r2SCAN+SOC run on Au2 Pd8 Rh1 [#12] finished: magnetic anisotropy field = 1.5 T, magnetic hardness parameter = 1.63, bound on the energy product = 17 kJ/m³, spin magnetisation = 0.29 T